Computed values

Formula; Method; Remark; Result; experimental value
P-62m CaAgP(10-10) on F-43m InP(111)A, fit 2; r²SCAN+rVV10; -; "W_sep 1.42 J/m^2; minimum interfacial distance 2.49 angstrom; interfacial dipole shift -0.0819 eV"; -
R32 Ni3Se2(01-12) on R-3m GeSb2Te4(0001); r²SCAN+rVV10; this method failed a lab check: work of separation; W_sep 0.23 J/m^2; -
Cmcm CaAg(001) on F-43m AlP(110); r²SCAN+rVV10; this method failed a lab check: work of separation; W_sep 1.66 J/m^2; -
CdS(10-10) [P6_3mc] on AgAlSe2(101) [I-42d]; r²SCAN+rVV10; -; "W_sep 0.47 J/m^2; minimum interfacial distance 2.44 angstrom; interfacial dipole shift 0.28 eV"; -
I4/mcm Ta2Si(211) on P213 FeSi(100); r²SCAN+rVV10; this method failed a lab check: work of separation; W_sep 4.63 J/m^2; -
Ta2C(0001) [P-3m1] on Cu(111) [Fm-3m]; r²SCAN+rVV10; -; "W_sep 4.50 J/m^2; minimum interfacial distance 2.50 angstrom; work function difference (film minus the substrate) 0.128 eV"; -
Zn(0001) on a MoSi2(001) (molybdenum disilicide type) substrate; r²SCAN+rVV10; -; "W_sep 1.79 J/m^2; work of adhesion (lesser of the work of separation and twice the metal surface energy) 1.15 J/m^2; equilibrium contact angle 0 °; interfacial distance 2.02 angstrom"; -
YCuO2(10-10) [P6_3/mmc] on SrBr2(100) [P4/n]; r²SCAN+rVV10; -; "W_sep 0.98 J/m^2; minimum interfacial distance 2.50 angstrom; interfacial dipole shift -0.99 eV"; -
Au(111) on MgO(110) (rock salt structure); r²SCAN+rVV10; this method failed a lab check: a work of adhesion's change between two substrates; "W_sep 1.28 J/m^2; work of adhesion (lesser of the work of separation and twice the metal surface energy) 1.28 J/m^2; equilibrium contact angle 87 °"; Au on MgO: work of adhesion = 0.67 J/m² ((100) face, solid metal particles, ultrahigh vacuum, HRTEM particle shape)
AlGaAs2(100) [P-4m2] [zincblende (110)] on BaSnO3(110) [Pm-3m]; r²SCAN+rVV10; -; "W_sep 1.93 J/m^2; minimum interfacial distance 1.79 angstrom; interfacial dipole shift 0.969 eV"; -
Li2Se(111) [Fm-3m] on KBrO3(11-20) [R3m]; r²SCAN+rVV10; -; "W_sep 0.433 J/m^2; minimum interfacial distance 1.91 angstrom; interfacial dipole shift 0.249 eV"; -
I4/mmm SnF4(001) on Fm-3m CaS(100); r²SCAN+rVV10; -; "W_sep 0.584 J/m^2; minimum interfacial distance 2.34 angstrom; interfacial dipole shift 1.96 eV"; -
Fd-3m Gd2Sn2O7(110) on F-43m InAs(110); r²SCAN+rVV10; -; "W_sep 0.572 J/m^2; minimum interfacial distance 1.81 angstrom; interfacial dipole shift -0.490 eV"; -
P-43m Cu3VS4(110) on F-43m GaSb(110); r²SCAN+rVV10; -; "W_sep 0.718 J/m^2; minimum interfacial distance 2.39 angstrom; interfacial dipole shift -0.0474 eV"; -
NbRu(101) [P4/mmm] on NbRuSb(110) [F-43m]; r²SCAN+rVV10; this method failed a lab check: work of separation; W_sep 4.25 J/m^2; -
NdScO3(101) [Pnma] on Ge(100) [Fd-3m], coincidence cell 3; r²SCAN+rVV10; -; "W_sep 1.57 J/m^2; minimum interfacial distance 1.84 angstrom; interfacial dipole shift -1.81 eV"; -
Si(100) [Fd-3m] on Ba4Sb2O(001) [I4/mmm]; r²SCAN+rVV10; -; "W_sep 1.10 J/m^2; minimum interfacial distance 2.75 angstrom; interfacial dipole shift 2.14 eV"; -
bilayer of NbPdTe5; r²SCAN+rVV10; this method failed a lab check: work of separation; work of separation W_sep 0.328 J/m^2; -
P63/mmc LaSeF(10-10) on Fd-3m Ge(100); r²SCAN+rVV10; -; "W_sep 0.388 J/m^2; minimum interfacial distance 2.16 angstrom; interfacial dipole shift -0.709 eV"; -
P63/mmc Mg(0001) on Cmcm CaPtO3(010), fit 2; r²SCAN+rVV10; this method failed a lab check: work of separation; W_sep 5.21 J/m^2; -
P42/nmc HfO2(001) on P4/nmm BiOI(001); r²SCAN+rVV10; -; "W_sep 0.23 J/m^2; minimum interfacial distance 3.24 angstrom; interfacial dipole shift 0.13 eV"; -
CuAu(101) on a SiC(11−20) (4H structure) substrate; r²SCAN+rVV10; this method failed its lab check; "W_sep 2.71 J/m^2; work of adhesion (lesser of the work of separation and twice the metal surface energy) 2.71 J/m^2; equilibrium contact angle 22 °"; -
Pt3Sn(111) on a CaCO3(10−14) (calcite type) substrate; r²SCAN+rVV10; this method failed a lab check: a work of adhesion's change between two substrates; "W_sep 0.69 J/m^2; work of adhesion (lesser of the work of separation and twice the metal surface energy) 0.69 J/m^2; equilibrium contact angle 126 °"; -
Sn(100) on a PtSi(111) (MnP type) substrate; r²SCAN+rVV10; -; "W_sep 1.68 J/m^2; work of adhesion (lesser of the work of separation and twice the metal surface energy) 1.19 J/m^2; equilibrium contact angle 0 °; interfacial distance 1.79 angstrom"; -